Task: estimate the HSE06 hybrid DFT result for V2SiMoC4 (space group P3m1).
Answer: mean density of states in a window of roughly ±0.2 eV centred on EF 0.314 states/eV per atom